At the r2SCAN level, SRO (space group I4/mcm, #140) shows a total magnetic moment of 2.01 μB/formula unit.

According to PW91, TiV3O8 (space group Cmmm) (remark: another spin order may be lower) has a magnetic moment per formula unit of 3.02 μB.

At the r2SCAN level, Li$_6$ScAl$_2$ (space group P-3m1, #164) shows a total magnetic moment of 0.00 μB/formula unit.

According to r2SCAN, TiNbO$_3$ (space group R-3, #148) (remark: the magnetic order is undecided) has a net moment of 0.00 μB/formula unit.

At the r2SCAN+rVV10 level, Co$_5$S$_4$Br$_2$ (space group P-4m2, #115) shows a total magnetic moment of 0.00 μB per formula unit.

According to LDA+SOC, BaIrGeO$_6$ (space group P312, #149) (remark: other calculations of this phase find no net moment) has a magnetic moment of 0.73 μB/formula unit.

At the r2SCAN level, Ru2HfSi (space group Fm-3m) shows a magnetic moment of 0.00 μB per formula unit.

At the PBE level, SrCaFe$_2$Bi$_4$ (space group P4mm, #99) (remark: not the ground state) shows a total magnetic moment per formula unit of 5.58 μ_B.

According to r2SCAN, VZn (space group P21/m) has a total magnetic moment of 0.00 μB per formula unit.

At the HSE06 level, Co$_2$Pt$_3$Ni$_4$ (space group C2/m, #12) shows a total magnetic moment of 9.51 μB/formula unit.

According to r2SCAN, VSn$_2$S$_6$ (space group C2/m, #12) (remark: another spin order may be lower) has a total magnetic moment of 1.00 μB/formula unit.

According to r2SCAN, LiPuOSe (space group P4/nmm, #129) has a magnetic moment of 5.0 μB/formula unit.